First-principles data

[HSE06 + spin-orbit coupling] rhombohedral Ba3In(BO3)3 in R-3, conduction electrons: peak τ-scaled power factor σS²/τ at 300 K = 3.2 ×10¹⁰ W/(m K² s), peak τ-scaled power factor σS²/τ at 600 K = 8.2 ×10¹⁰ W/(m K² s), peak τ-scaled power factor σS²/τ at 900 K = 13 ×10¹⁰ W/(m K² s)
[r²SCAN-L] tetragonal Ti2MoSb in P4/mmm (remark: doubtful: it includes the strain energy of another functional's geometry): ΔHf = -0.32 eV per atom